{"compound": "Nb₂WB₆", "space_group": "R3̄m", "method": "DFT (r2SCAN)", "unit cell volume (hexagonal axes, 27 atoms) [Å³]": 244.7, "volume per atom [Å³]": 9.062}
{"compound": "Sr₂IrH₅", "space_group": "I4mm", "method": "DFT (r2SCAN)", "unit cell volume (Z = 2) [Å³]": 222.2}
{"compound": "HfSiO₄ (hafnium(IV) silicate)", "space_group": "P2/c", "method": "PET-OMat-S (machine-learned potential)", "unit cell volume [Å³]": 135.8, "number of formula units Z": 2}
{"compound": "Fe3(BO3)2", "space_group": "Pnnm", "method": "r²SCAN+U", "unit cell volume (22 atoms) [Å³]": 218.9, "volume per atom [Å³]": 9.950}